DFT results

[r²SCAN] CoFeMn2Ba2P4 (C222), under 9 GPa pressure: maximum distance from Co to its first-shell neighbors = 2.178 Å, volumetric strain = -7.896 %
[r²SCAN] Co4Ni intermetallic (Immm), (100) biaxial strain, ε = -0.8%: maximum distance from Co to its first-shell neighbors = 2.487 Å